Calculated properties

DFT-PBE gives Ce2Ta5O9 (P4/mmm) a magnetic moment of 2.7 μB per formula unit.